Y2ZnRuO6 [P2_1/c]; r²SCAN; lead of parallel spins over the best other order: -3.6 meV per magnetic atom